Calculated properties

Task: estimate the r²SCAN result for interstitial B in amorphous ZrO2 (mean over sites, Fermi level at the valence band's top, against α-rhombohedral B) (remark: the same calculation in HSE06 failed its lab check; a learned potential made the glass).
Answer: formation energy (charge +3) -8.29 eV, formation energy (charge +2) -4.89 eV and formation energy (charge +1) -1.48 eV

Q: What does r²SCAN give for the O self-interstitial in a-Al–N–O (42.9 at.% Al, 14.3 at.% N and 42.9 at.% O) (site-averaged, E_F − E_VBM = 0, O2 molecules as the reservoir) (remark: the same calculation in HSE06 failed its lab check in oxides; a learned potential made the glass)?
A: The formation energy (charge +1) is -1.73 eV, the formation energy (charge 0) is -0.88 eV, the formation energy (charge -1) is 0.52 eV and the formation energy (charge -2) is 1.82 eV.

Task: estimate the r²SCAN result for Si on Al's site in amorphous MgAl2O4 (mean over sites, Fermi level at the valence band's top, against Si and fcc Al) (remark: the same calculation in HSE06 failed its lab check; a learned potential made the glass).
Answer: formation energy (charge +1) -1.29 eV, formation energy (charge 0) 2.82 eV and formation energy (charge -1) 6.24 eV

Task: estimate the HSE06 result for a substitutional F impurity at the O site in a-Sc–O (40 at.% Sc and 60 at.% O) (site average at E_F = E_v, μ values from the F2 and O2 molecules) (remark: this method failed its lab check; a learned potential made the glass; the carrier often lies away from the defect).
Answer: formation energy (charge 0) 1.11 eV and formation energy (charge -1) 6.00 eV

Task: estimate the r²SCAN result for a substitutional Br impurity at the O site in a-Ti–O (33.3 at.% Ti and 66.7 at.% O) (site-averaged, E_F at the VBM, chemical potentials from solid Br2 and O2 molecules) (remark: the same calculation in HSE06 failed its lab check; a learned potential made the glass).
Answer: formation energy (charge +1) 1.52 eV, formation energy (charge 0) 4.30 eV and formation energy (charge -1) 7.10 eV

Task: estimate the HSE06 result for a substitutional F impurity at the O site in a-Zn–Sn–O (20 at.% Zn, 20 at.% Sn and 60 at.% O) (site average at E_F = E_v, μ values from the F2 and O2 molecules) (remark: this method failed its lab check; a learned potential made the glass).
Answer: formation energy (charge +1) -3.26 eV